Simulation summary

Calculations on Ga2AlBP4 [Cm] with LDA yield a unit cell volume (16 atoms) of 279.4 Å³. Calculations on cadmium telluride [P6_3/mmc] with MS2 yield a unit cell volume of 109.2 Å³ and a number of formula units Z of 2. With PBE, we obtain for NaLiGe2Si2N6 [Cm] a unit cell volume of 271.6 Å³ and a number of formula units Z of 2. Calculations on Co3Pt5 [P4/mmm] with BEEF-vdW yield a unit cell volume (8 atoms) of 114.2 Å³. With rVV10, we obtain for HfTaPtSe6 [P3m1] a unit cell volume of 214.6 Å³ and a number of formula units Z of 1. Calculations on CaSe2 [I4/mmm] with rVV10 yield a unit cell volume (6 atoms) of 161.0 Å³. With HSE06, we obtain for Pd6Cu3AgSb2 [Cm] a unit cell volume (Z = 2) of 369.0 Å³. With r2SCAN+D3(BJ), we obtain for VMoS4 [Amm2] a unit cell volume of 209.8 Å³ and a number of formula units Z of 2. Calculations on half-Heusler MgPtSb with LDA yield a unit cell volume of 240.7 Å³ and a number of atoms in the cell of 12. Calculations on Pb2TiHfO6 [P4/mmm] with PBE yield a unit cell volume of 134.6 Å³, a number of formula units Z of 1 and a volume per atom of 13.46 Å³. With r2SCAN, we obtain for Cu2ThO4 [I4_1/a] a unit cell volume (28 atoms) of 333.2 Å³. Calculations on Hg1201 [P4/mmm] with r2SCAN+U yield a unit cell volume (Z = 1) of 146.1 Å³. Calculations on elpasolite Rb2NaScF6 with r2SCAN yield a unit cell volume (40 atoms) of 629.6 Å³. Calculations on Ir4Al3Si [Im-3m] with r2SCAN yield a unit cell volume (Z = 2) of 213.4 Å³. With MACE-MPA-0 (machine-learned potential), we obtain for TiGeO4 [Cmmm] a unit cell volume of 122.5 Å³ and a number of atoms in the cell of 12. With r2SCAN, we obtain for Y2Mg2RhIr4Zn3 [Pm] a unit cell volume of 201.2 Å³ and a number of formula units Z of 1.